Calculated properties

* Sr2TiNbO6 in P4/mmm: PET-MAD-S 1.6 (machine-learned potential) unit cell volume 125.7 Å³, number of formula units Z 1, volume per atom 12.57 Å³